At the r2SCAN level, Pt6CuZn3 intermetallic in No. 11 shows a mean Bader effective charge Q_B of Pt of -0.42 e, a mean Bader effective charge Q_B of Cu of 0.38 e and a mean Bader effective charge Q_B of Zn of 0.71 e.

According to r2SCAN, YSbO4 in No. 88 has a C16 of 44.7 GPa.

At the r²SCAN with spin–orbit coupling level, ordered CdSnSb0.5P1.5 in No. 5 (remark: The undoped crystal's own electrons and holes change the coefficient by 10 μV/K or more up to 10¹⁸ per cm³ at 600 K and up to 10¹⁹ at 900 K, and the second set's often at heavier doping and lower temperature too. Those values, of which some even have their sign reversed, hang on the gap, and on giving electrons and holes the same relaxation time. r2SCAN usually makes a gap too narrow. HSE06 gives these bands a gap of 0.79 eV) shows a n_i at 300 K of 3.3e+14 cm^-3, a n_i at 600 K of 9.3e+16 cm^-3 and a n_i at 900 K of 9e+17 cm^-3.

At the r2SCAN level, Ca8Ag2Al in C2/m shows a N(E_F) of 0.60 per eV per atom.

At the MACE-MPA-0 (machine-learned potential) level, CuIn2AsSe2 in No. 119 shows a B_0 of 51 GPa.

According to LDA, eta-Ti3N2 in R-3m (at 20 GPa) has a theoretical E_g of 0.00 eV.

At the MACE-MPA-0 (machine-learned potential) level, the cadmium tin selenide Cd4SnSe5 in No. 139 shows a ΔE_f of -0.48 eV atom⁻¹.

At the r2SCAN level, BiGaO2S in No. 99 shows a wavenumber of the most intense infrared band of 305 1/cm, an intensity of the strongest IR band of 1989 km/mol, a total infrared intensity of 4592 km/mol and a highest polar longitudinal optical phonon frequency of 524 1/cm.

At the r2SCAN level, kappa-phase Zr9Mo4O3 shows a ħω_p of 1.88 eV, a √⟨v_F²⟩ of 1.94 ×10⁵ m/s, a ρ_0 × λ of 29.0 ×10⁻¹⁶ Ω m², a ħω_p,min of 1.53 eV, a ħω_p (max) of 2.42 eV and a product of bulk resistivity and mean free path (ρ_0λ) along the optimal axis of 18.5 ×10⁻¹⁶ Ω m².

According to r2SCAN, ZrCo2SiB in I4mm has a shear modulus μ of 142 GPa, a tensile modulus of 351 GPa, a negative ratio of transverse to axial strain of 0.24, a crystallographic density D_x of 7.04 g/cm³, a bulk modulus of elasticity of 220 GPa and a Ranganathan–Ostoja-Starzewski anisotropy index of 0.26.

According to PET-MAD-S 1.6 (machine-learned potential), Cu4Al3 intermetallic in No. 12 (remark: doubtful: it relaxed to a cell whose proportions differ from the given one's by over 8%) has a ΔE_f of -0.15 eV atom⁻¹.

According to r2SCAN, BaSeO3 in No. 11 has a ΔE_f of -2.06 eV atom⁻¹. Experimentally, it has a formation enthalpy of -249.31 kcal/mol (298 K, reaction calorimetry).